BaPd₂Sb₂ (space group I4/mmm) / r2SCAN+rVV10 / unit cell volume (10 atoms) 245.8 Å³ / volume per atom 24.58 Å³